Calculated properties

[DFT-PBEsol] MnFeSi (Cm): unit cell volume = 125.1 Å³, number of formula units Z = 4, volume per atom = 10.42 Å³
[DFT (LDA)] rhombohedral sodium dysprosium scandium selenide (Na2DyScSe4) (R-3m, #166): unit cell volume (hexagonal axes) = 544.3 Å³, number of atoms in the cell = 24